DFT-r2SCAN run on tysonite lanthanum trifluoride in P-3c1, No. 165 finished: energy above hull = 0.0 meV/atom, cohesive energy = 6.15 eV/atom, density = 5.94 g/cm³; vs experiment: cohesive energy = 6.13 eV per atom (heats of formation), density = 5.9 g/cm³ (293 K)